{"formula": "Ag2Mo2O7", "sg": "P-1", "case": "F on O's site, site 2i at 0.17 0.05 0.67", "xc": "DFT-HSE06", "remark": "further charges may be stable", "(0/+) thermodynamic transition level above the valence band edge [eV]": 2.14, "(0/+) thermodynamic transition level below the conduction band edge [eV]": 0.94}
{"formula": "monoclinic K2RuCl4F2", "sg": "C2/m", "xc": "DFT-r2SCAN", "absolute value of eQV_zz/h at the ruthenium nucleus [MHz]": 174, "Ru NQR frequency ν_NQR (highest line) [MHz]": 52.1, "principal component of the electric field gradient at the chlorine site [×10²¹ V/m²]": 18.0, "chlorine electric field gradient (EFG) asymmetry parameter": 0.20, "absolute value of eQV_zz/h at the chlorine nucleus [MHz]": 35.5, "Cl NQR frequency ν_NQR (highest line) [MHz]": 17.9}
{"formula": "cubic Er3AlC", "sg": "Pm-3m", "case": "conduction electrons", "xc": "r2SCAN + spin-orbit coupling", "remark": "The undoped crystal's own electrons and holes change the coefficient by 10 μV/K or more up to 10²⁰ per cm³ at 300 K, up to 10²⁰ at 600 K and up to 10²¹ at 900 K, and the second set's often at heavier doping and lower temperature too. Those values hang on the overlap, and on giving electrons and holes the same relaxation time. r2SCAN can close a real gap. In the DFT code and without spin-orbit coupling, HSE06 gives these bands no gap", "Seebeck coefficient at 300 K and a carrier concentration of 1e+18 cm⁻³ [μV/K]": -34, "Seebeck coefficient at 300 K and a carrier concentration of 1e+19 cm⁻³ [μV/K]": -35, "Seebeck coefficient at 300 K and a carrier concentration of 1e+20 cm⁻³ [μV/K]": -44, "Seebeck coefficient at 300 K and a carrier concentration of 1e+21 cm⁻³ [μV/K]": -32}
{"formula": "cubic Fe7GaN2", "sg": "Fm-3m", "case": "V_Fe[0] (12-fold site), 40 atoms per supercell, pure elements as reference", "xc": "SCAN+rVV10", "remark": "doubtful: it includes the strain energy of another functional's geometry", "formation energy [eV]": 1.4}
{"formula": "beta-strontium carbodiimide", "sg": "R-3m", "case": "N_i", "xc": "r2SCAN with HSE06 band edges", "(0/+) thermodynamic transition level above the valence band edge [eV]": 1.00, "(0/+) thermodynamic transition level below the conduction band edge [eV]": 3.38, "(-/0) thermodynamic transition level above the valence band edge [eV]": 1.99, "(-/0) thermodynamic transition level below the conduction band edge [eV]": 2.39, "(2-/-) thermodynamic transition level above the valence band edge [eV]": 3.51, "(2-/-) thermodynamic transition level below the conduction band edge [eV]": 0.87}
{"formula": "Fe3Co", "sg": "Pmmn", "xc": "MEAM (force field)", "V/N [Å3/atom]": 12}
{"formula": "orthorhombic In7Zn5", "sg": "Pmm2", "xc": "vdW-DF3-opt1", "remark": "doubtful: it includes the strain energy of another functional's geometry", "enthalpy of formation [eV/atom]": 0.1}
{"formula": "interface between crystalline Ta3VC4 and a-ZrO2", "xc": "DFT-r2SCAN", "remark": "a learned potential made the glass", "electrode work function (WF) after interface cleavage [eV]": 3.619, "unrelaxed W_sep [J m-2]": 1.903}